r2SCAN+rVV10 predicts that CaMn2F6 (P-31m) has a conventional cell volume (9 atoms) of 123.2 Å³ and a volume per atom of 13.69 Å³.

DFT-r2SCAN gives cubic Ba2MoO6Zn (Fm-3m) a cell volume V (40 atoms) of 533.6 Å³.

r2SCAN+rVV10 gives tetragonal MnPPd (P4/nmm) a unit-cell volume (Z = 2) of 79.02 Å³.

DFT-PBE gives orthorhombic O6Pb2SnZr (Pmm2) a unit cell volume (Z = 1) of 146.4 Å³.

GFN1-xTB (tight binding) predicts that Si4SnGe3 (P1) has a volume of the unit cell of 190.4 Å³, a number of formula units Z of 1 and a volume per atom of 23.79 Å³.

DFT-PBEsol gives CuBO2 (I-42d) a volume of the conventional unit cell of 127.3 Å³ and a number of formula units Z of 4.

DFT-r2SCAN gives orthorhombic BiTi3 (Cmcm) a unit cell volume of 301.0 Å³ and a number of atoms in the cell of 16.

r2SCAN+U predicts that orthorhombic Ca2MnO3 (Immm) has a unit cell volume (12 atoms) of 153.4 Å³.

DFT-PBEsol gives tetragonal CdGeRb2Se4 (I-4) a unit-cell volume (Z = 2) of 503.7 Å³.

DFT-PBEsol gives Mo2AlN (P63/mmc) a unit cell volume (Z = 2) of 100.6 Å³.

DFT-r2SCAN predicts that hexagonal tungsten bronze F3Fe has a cell volume V of 711.4 Å³, a number of formula units Z of 12 and a volume per atom of 14.82 Å³.

r2SCAN+rVV10 gives rhombohedral BiI2KLi4 (R3m) a cell volume (hexagonal axes, Z = 3) of 732.2 Å³.

DFT-PBEsol predicts that tetragonal BRu (I4_1md) has a cell volume of 79.93 Å³ and a number of atoms in the cell of 8.

DFT-r2SCAN gives CsLaSe2 (R-3m) a unit cell volume (hexagonal axes) of 437.6 Å³ and a number of atoms in the cell of 12.

DFT-r2SCAN gives hexagonal C2MgZr3 (P6_3/mmc) a unit-cell volume of 206.3 Å³, a number of atoms in the cell of 12 and a volume per atom of 17.19 Å³.

PET-OMAD-S (machine-learned potential) predicts that ScAu2Sb (P4/mmm) has a conventional cell volume of 76.59 Å³ and a number of formula units Z of 1.

PBE+D3(BJ) predicts that Mg3ZnO4 (Pm-3m) has a unit cell volume (8 atoms) of 75.92 Å³.

DFT-PBEsol gives cubic CaH6RhYb (F-43m) a unit cell volume of 354.6 Å³, a number of formula units Z of 4 and a volume per atom of 9.850 Å³.

PBEsol+D3(BJ)+SOC predicts that In2AsSb (P-4m2) has a cell volume (4 atoms) of 121.2 Å³.

PET-OMAD-S (machine-learned potential) predicts that pyrochlore Cd2O7Os2 has a unit cell volume (88 atoms) of 1047 Å³.

r2SCAN+D3(BJ) predicts that orthorhombic As4CaK2Rb2Sr3 (Fmm2) has a conventional cell volume of 1773 Å³, a number of formula units Z of 4 and a volume per atom of 36.94 Å³.

r2SCAN+rVV10 gives orthorhombic Ge2Pt (Pnnm) a unit cell volume of 104.9 Å³, a number of atoms in the cell of 6 and a volume per atom of 17.49 Å³.

r2SCAN+rVV10 gives orthorhombic AlBr4Cu (Pna2_1) a volume of the unit cell (24 atoms) of 670.1 Å³.

r2SCAN+rVV10 predicts that rhombohedral La2MgMnO6 (R-3) has a cell volume V (hexagonal axes, 30 atoms) of 345.8 Å³.

SevenNet-0 (machine-learned potential) predicts that rhombohedral FH4K5 (R-3m) has a unit cell volume (hexagonal axes, 30 atoms) of 668.6 Å³.

vdW-DF3-opt2 predicts that orthorhombic Ag2Se3Si (Cmc2_1) has a volume of the conventional unit cell (24 atoms) of 591.0 Å³.

OFR2 predicts that A15 GeNb3 has a unit cell volume of 134.1 Å³ and a number of atoms in the cell of 8.

DFT-r2SCAN gives tetragonal PRbZn (P4/nmm) a conventional cell volume of 145.6 Å³ and a number of atoms in the cell of 6.

PET-OMAD-S (machine-learned potential) gives Zr4Cu (C2/m) a cell volume V of 201.1 Å³ and a number of formula units Z of 2.

PET-MAD-S 1.6 (machine-learned potential) predicts that rhombohedral Ag3FrRb2Sb2 (R-3m) has a cell volume (hexagonal axes) of 854.5 Å³, a number of formula units Z of 3 and a volume per atom of 35.60 Å³.

revTPSS gives tetragonal Cu2Pt3W (P4/mmm) a cell volume V (6 atoms) of 83.33 Å³ and a volume per atom of 13.89 Å³.

DFT-HSE06 gives TaNbS4 (I41md) a unit cell volume of 481.5 Å³ and a number of formula units Z of 4.